crystal, symmetry, system, functional, result
CuFeO3, R-3, -, "r2SCAN+U, harmonic", r2SCAN+U top-to-bottom frequency ratio of the first phonon gap (1 if gapless) 1.02; zero-point energy (r2SCAN+U) 66.4 meV per atom; r2SCAN+U vibrational entropy S_vib at 298 K 85.0 J/(mol K)
LaAuSb, "P6₃/mmc, hexagonal", -, r2SCAN+rVV10, vibrational contribution to the entropy at 50 K 25.2 J/(mol K); vibrational contribution to the entropy at 100 K 61.5 J/(mol K); vibrational contribution to the entropy at 200 K 108.6 J/(mol K); vibrational contribution to the entropy at 298 K 137.4 J/(mol K); vibrational contribution to the entropy at 600 K 189.3 J/(mol K); vibrational contribution to the entropy at 1000 K 227.4 J/(mol K)
HfTiGe (0 0 1), "I4/mmm, tetragonal", d_slab = 14.7 Å, PBEsol+DMFT, Sommerfeld constant 7.092 mJ/(mol K²)
Ir₂Pd₃, "R3̄m, rhombohedral", -, r2SCAN meta-GGA, energy above the ground-state hull 31 meV per atom; E_coh 5.28 eV/atom; density of states at the Fermi level 1.26 per eV per atom; Sommerfeld constant without mass enhancement 14.85 mJ/(mol K²); density 16.03 g cm⁻³; spin-orbit-corrected formation energy per atom 0.025 eV/atom